Calculated properties

Formula; Symmetry; Case; Method; Remark; Result
LiBe₂AlS₄; I4̄2m, tetragonal; -; r2SCAN; -; "hole mass (in the ab plane) 0.92 m_e; hole mass (along c) 1.3 m_e"
beta-copper pyrovanadate; -; -; r2SCAN; -; "electrons per atom (filled shells, Cu 3d) 9.1; band centre from the valence band top (filled shells, Cu 3d) -1.91 eV; electrons per atom (filled shells, V 3d) 2.9; band centre from the valence band top (filled shells, V 3d) -3.83 eV; electrons per atom (filled shells, O 2p) 4.9; band centre from the valence band top (filled shells, O 2p) -3.15 eV"
gallium tantalate; C2/m, monoclinic; -; r2SCAN; -; formation energy -2.63 eV per atom
Ba₄Hf₃O₁₀; I4/mmm, tetragonal; Ba vacancy, crystallographic site 4e, x/a = 0, y/b = 0, z/c = 0.3; HSE06; -; "transition level above valence band (0/-1) 0.52 eV; transition level below conduction band (0/-1) 4.67 eV; transition level above valence band (-1/-2) 0.59 eV; transition level below conduction band (-1/-2) 4.60 eV"
ZrFe; Cmcm, orthorhombic; -; r2SCAN; -; volume 17.5 Å³ per atom
Hf₃Co₂Cu₂Bi₄; P4̄m2, tetragonal; -; r2SCAN; -; volume 21.3 Å³ per atom
FrNaTe; P4/nmm; -; r2SCAN; -; "lattice constant a 5.370 Å; lattice constant c 8.721 Å; density 4.934 g/cm³; mean distance to the nearest neighbour 3.454 Å; mean distance from Te to its 4 nearest neighbours 3.172 Å"
TiNb12In3; Pmmm; -; r2SCAN; -; "absorption of a small sphere in water (400 to 700 nm) 13 μm²/μm³; absorption of a small sphere in water (700 to 1350 nm) 3.9 μm²/μm³"
sulfur trioxide; P2₁/c, monoclinic; +1% (010) biaxial strain; rVV10; -; "energy relative to the unstrained cell 0.256 meV/atom; mean in-plane stress, positive in tension 0.298 GPa"
TaNbFe; Fmmm; -; HSE06; -; volume 15.4 Å³ per atom
Cu₂CdIn₂Se₅; Cm, monoclinic; +1.6% (001) biaxial strain; r2SCAN; -; "lattice constant a 22.00 Å; lattice constant b 4.229 Å; lattice constant c 5.733 Å; density 5.585 g/cm³; mean distance to the nearest neighbour 2.487 Å; shortest distance from In to its first shell of neighbours 2.597 Å"
CuCdGaS₃; Cm, monoclinic; S-site F, Wyckoff position 2a at (0.51, 0, 0.23), chemical potentials most favourable to the defect; r2SCAN with HSE06 band edges; -; formation energy with Fermi level in mid gap 1.08 eV
Ba2P2Se6; P21/c; N on Se's site, site 4e at 0.15 0.2 0.96; r2SCAN+rVV10 with HSE06 band edges; -; "unpaired electrons (charge +1) 0.00; unpaired electrons (charge 0) 1; unpaired electrons (charge -1) 0.00"
Hf2CoIn; P4/mmm; -; r2SCAN; -; "lowest plasma frequency of any direction 3.73 eV; highest plasma frequency of any direction 4.26 eV; plasma frequency along a 3.73 eV; plasma frequency along b 3.73 eV; plasma frequency along c 4.26 eV; root-mean-square Fermi velocity 4.28 10⁵ m/s"
CuBeF₄; P2₁/c, monoclinic; -; r2SCAN+U+rVV10; -; volume 11.1 Å³ per atom
Al₂GeTe; I4̄2d, tetragonal; -; r2SCAN; -; rise of the highest Raman-active line for 1% of linear compression 13.1 cm⁻¹
ZrNbC₂(101̄4) surface; R3̄m, rhombohedral; -; r2SCAN; -; surface energy 1.58 J/m²
WPd₂Au; R3̄m, rhombohedral; -; r2SCAN; -; formation energy 0.00 eV per atom
C₂₆H₂₄Cl₂FeN₈O₁₀S₂; P1̄, triclinic; -; r2SCAN+rVV10; -; "nearest neighbours (O–H) 0.99 Å; nearest neighbours (C–H) 1.08 Å; nearest neighbours (C–N) 1.31 Å; nearest neighbours (O–Cl) 1.44 Å; nearest neighbours (C–S) 1.71 Å; nearest neighbours (Fe–N) 1.95 Å"
Na4GeSe4·14H2O; C2; -; r2SCAN+rVV10; -; mean electron effective mass 0.66 electron masses
GdNi7O12; Im-3; -; r2SCAN+U; -; formation energy -1.30 eV per atom
CaAl₂F₈; C2/c, monoclinic; -; r2SCAN shifted to the HSE06 gap; -; "refractive index at 589 nm (at 38° from c) 1.37; refractive index at 589 nm (along b) 1.38; refractive index at 589 nm (at 37° from a) 1.40"
Y3Ir; Pnma; (001) surface, ending in 2 Y over Y; r2SCAN; -; surface energy 1.29 J/m²
HfAu₆Al; C2/m, monoclinic; -; r2SCAN; -; "colour CIELAB (L*) 83; colour CIELAB (a*) 0.00; colour CIELAB (b*) 6; colour CIELAB (C*) 6"
Ni₃Pt₇B; Cmcm, orthorhombic; -; r2SCAN; -; volume 13.6 Å³ per atom
Fr2Hg3I8; Cm; -; r2SCAN+rVV10; -; volume 45.0 Å³ per atom
CsPa3O2N4; P-3m1; -; r2SCAN+rVV10; -; bulk modulus 134 GPa
Ca₂NiPd; Fm3̄m, cubic; -; HSEsol; doubtful: a missing or small moment may come from starting with too little spin, or none; lowest optical phonon at the zone centre (negative if imaginary) 76.57 cm⁻¹
AlCr₄Se₈; F4̄3m, cubic; -; HSE06; -; calculated gap of one spin 1.73 eV
La₄CoSb₂; I4/mmm, tetragonal; -; r2SCAN+rVV10; -; "plasma frequency 2.52 eV; rms Fermi velocity 3.26 ×10⁵ m/s; resistivity times mean free path 28.7 ×10⁻¹⁶ Ω m²; lowest plasma frequency 2.49 eV; highest plasma frequency 2.57 eV; resistivity times mean free path along best axis 24.6 ×10⁻¹⁶ Ω m²"
Sr2SiO4; Fddd; (010) surface, 7.6 Å film; r2SCAN+D3(BJ)-ATM; -; calculated band gap 2.71 eV
Pt2AgZn6; C2/m; -; r2SCAN; -; "interband ε2 (3 eV) 9.5; interband ε2 (5 eV) 6.3"